Simulation summary

Zn<sub>2</sub>LaPN<sub>4</sub> (space group I-42m), temperature: 300 by PET-OMat, anharmonic (SCPH), static frequency at 300 K, on a structure that the potential relaxed and DFT didn't → static frequency of the lowest Γ-point optical phonon at 300 K from SCPH with a machine-learned potential 144 cm⁻¹